First-principles data

GAM predicts that Mg₂SbAsTe₄Br₂ (Cm) has a hole effective mass (harmonic mean over directions) of 0.525 m_e and a mixing enthalpy with respect to C2/m MgSbTe₂Br and C2/m MgAsTe₂Br of 1.303 meV atom⁻¹.
r2SCAN with HSE06 band edges gives a film of Pt₅Ga₃ on CdS (101̄0) (remark: this method failed its lab check) a Schottky barrier to the conduction band of 0.43 eV and a Schottky barrier to the valence band of 1.73 eV.